Computed values

## Al4SiC4 (space group Pnma)
r²SCAN with the gap of HSE06, with independent particles results
max. principal optical refractive index extrapolated to zero photon energy: 2.71
effective single-oscillator energy: 6.5 eV